tetragonal Sn6YSr [P4/mmm] was studied in r2SCAN (remark: metallic, and in good metals electrons carry most of the heat), where its Wiedemann-Franz electronic thermal conductivity κ_el at room temperature in PBEsol with spin-orbit coupling equals 29 W m-1 K-1, its bulk modulus divided by modulus of rigidity equals 2.16, its longitudinal elastic wave velocity (v_l) equals 3.56 km/s, its transverse sound velocity equals 1.91 km/s, its average speed of sound equals 2.13 km/s, its Debye temperature equals 211 K and its theoretical minimum κ_L equals 0.46 W m-1 K-1.

Within r2SCAN, hexagonal ReHfSi [P-62m] (remark: metallic, and in good metals electrons carry most of the heat) is found to have a κ_e (Wiedemann–Franz, 300 K) of 16 W m-1 K-1, a bulk modulus divided by modulus of rigidity of 1.57, a longitudinal elastic wave velocity (v_l) of 5.56 km/s, a transverse sound velocity of 3.26 km/s, an average speed of sound of 3.62 km/s, a Debye temperature of 430 K and a theoretical minimum κ_L of 1.1 W m-1 K-1.

Within r2SCAN, tetragonal Ga3IrRh2 [P4/mmm] (remark: metallic, and in good metals electrons carry most of the heat) is found to have a κ_e (Wiedemann–Franz, 300 K) of 50 W m-1 K-1, a bulk modulus divided by modulus of rigidity of 2.97, a longitudinal elastic wave velocity (v_l) of 5.11 km/s, a transverse sound velocity of 2.46 km/s, an average speed of sound of 2.77 km/s, a Debye temperature of 345 K and a theoretical minimum κ_L of 0.98 W m-1 K-1.

TaB [Cmcm] (at 300 K) was studied in r2SCAN (remark: metallic, and in good metals electrons carry most of the heat; the lattice part leaves out scattering by electrons, so may be too high), where its κ_e (Wiedemann–Franz, 300 K) equals 81 W m-1 K-1, its lattice thermal conductivity (k_L) equals 150 W m-1 K-1, its isotopically pure κ_ph equals 160 W m-1 K-1, its κ_ph with boundary scattering for 100 nm grains equals 44 W m-1 K-1, its thermal diffusivity of the lattice equals 56 mm²/s, its volumetric heat capacity at constant volume equals 2.75 MJ/(m³ K) and its heat-capacity-weighted phonon–phonon linewidth in per cent of frequency equals 0.20.